* InAl2GaO6 (Cm): DFT (PBEsol) unit-cell volume 216.4 Å³, number of formula units Z 2, volume per atom 10.82 Å³